When NbVWMo2 in P21/m is calculated with r2SCAN meta-GGA, the distance between the nearest vanadium and molybdenum atoms is 2.67 angstrom, the Mo–Mo nearest-neighbor distance is 2.69 angstrom, the distance between the nearest vanadium and tungsten atoms is 2.69 angstrom and the distance between the nearest niobium and molybdenum atoms is 2.72 angstrom.